DFT results

Ir6Ru2Fe (space group C2/m); r²SCAN; formation energy relative to the convex hull: 51 meV/atom; crystal binding energy relative to isolated atoms: 6.69 eV atom⁻¹; total density of states (TDOS) at E_F: 0.89 per eV per atom; γ_band: 18.81 mJ/(mol K²); crystal density: 18.78 g cm⁻³; ΔH_f (incl. SOC): -0.034 eV atom⁻¹
TiSn2Te6 (space group C2/m); PBEsol+DMFT; electronic heat capacity coefficient: 14.877 mJ/(mol K²)
BaPr2PdO5 (space group P4/mbm); r²SCAN; heat capacity C_v at 50 K: 45.9 J/(mol K); heat capacity C_v at 100 K: 104.4 J/(mol K); heat capacity C_v at 200 K: 163.8 J/(mol K); heat capacity C_v at 298 K: 189.9 J/(mol K); heat capacity C_v at 600 K: 214.2 J/(mol K); heat capacity C_v at 1000 K: 220.5 J/(mol K)
Al2AgTi (space group I-4m2); PBEsol+DMFT; electronic heat capacity coefficient: 8.372 mJ/(mol K²)
ZrSnSe4 (space group Pmn21); r2SCAN+rVV10; formation energy relative to the convex hull: 65 meV/atom; crystal binding energy relative to isolated atoms: 4.32 eV atom⁻¹; total density of states (TDOS) at E_F: 0.16 per eV per atom; γ_band: 2.22 mJ/(mol K²); crystal density: 5.52 g cm⁻³; ΔH_f (incl. SOC): -0.940 eV atom⁻¹
amorphous Zr68Nb22B10; r²SCAN (remark: a learned potential made the glass); total density of states (TDOS) at E_F: 0.99 per eV per atom; γ_bare: 2.8 ×10⁻⁴ k_B/K per atom
Ni2Ba3O6 (space group I4/mmm), (100) in-plane biaxial strain of -0.8%; PBEsol+DMFT; electronic heat capacity coefficient: 61.03 mJ/(mol K²)
Ir4Sc11 (space group Fm-3m); r²SCAN; formation energy relative to the convex hull: 0.0 meV/atom; crystal binding energy relative to isolated atoms: 5.60 eV atom⁻¹; total density of states (TDOS) at E_F: 0.85 per eV per atom; γ_band: 30.1 mJ/(mol K²); crystal density: 7.05 g cm⁻³; ΔH_f (incl. SOC): -0.745 eV atom⁻¹